- Tc3Fe13 in Amm2: r²SCAN conventional cell volume (Z = 2) 389.8 Å³
- In₄TiVF₂Cl₈ in I4/mmm, No. 139: MACE-MPA-0 (machine-learned potential) conventional cell volume (32 atoms) 886.1 Å³